First-principles data

| Compound | Space group | Functional | Result |
|---|---|---|---|
| tetragonal Ni-Pd-Pt-Cu compound Ni3PdPtCu3 | P4mm, no. 99 | DFT-LDA | unit cell volume (Z = 1) 92.40 Å³ |
| monoclinic gold gallium oxide AuGaO3 | C2/c, no. 15 | DFT (PBE) | volume of the unit cell 256.6 Å³; number of formula units Z 4; volume per atom 12.83 Å³ |
| orthorhombic LiUO3Br | Imma, no. 74 | r²SCAN+D4 | unit cell volume 464.4 Å³; number of formula units Z 4; volume per atom 19.35 Å³ |
| rhombohedral barium indium nitride Ba6In5N | R-3c, no. 167 | r²SCAN+rVV10 | cell volume V (hexagonal axes, 72 atoms) 2573 Å³ |
| hexagonal cesium selenide Cs2Se | P63/mmc, no. 194 | DFT-LDA | cell volume V 226.7 Å³; number of atoms in the cell 6 |
| Ag2HgGeSe2Te2 | C2 | PET-OMAD-S (machine-learned potential) | unit cell volume 456.3 Å³; number of formula units Z 2 |
| tetragonal TaSbO5 | I4mm, no. 107 | r2SCAN meta-GGA | cell volume 258.0 Å³; number of formula units Z 2 |
| Y2LuScO6 | R3 | r2SCAN meta-GGA | volume of the conventional unit cell (hexagonal axes, Z = 3) 439.1 Å³ |